compound & symmetry & method & electronic permittivity & refractive index & birefringence & reflectance below the gap & electronic polarisability [Å³ per formula unit] \\
\hline
CsLi2(OH)3 & P2_1/m & HSE06 & 2.48 & 1.58 & 0.008 & 0.050 & 8.06 \\